DFT results

Calculations on orthorhombic magnesium tin nitride with DFT (r2SCAN) yield a hole Fröhlich polaron binding energy of 93 meV and a Fröhlich binding energy for electrons of 35 meV.